DFT results

We ran r2SCAN with HSE06 band edges on a N-on-Al antisite in ordered Ga0.25Al0.75N (Cm) (2a site at (0.5, 0, 0.5)) (remark: further charges may be stable) and found that its emission width at 300 K (electron capture at charge +1) is 0.59 eV.